Simulation summary

cubic PbTiO3 / MACE-MPA-0 (machine-learned potential) / unit cell volume: 62.80 Å³ / number of formula units Z: 1
LiNbO3-type ZnSnO3 (R3c) / GGA-PBE / unit cell volume (hexagonal axes, 30 atoms): 358.5 Å³
Ti6ZnSi (Pm-3) / PET-OMAD-S (machine-learned potential) / unit cell volume (8 atoms): 121.5 Å³ / volume per atom: 15.19 Å³
C18H16N4O2 (P-1) / rVV10 / unit cell volume: 355.2 Å³ / number of formula units Z: 1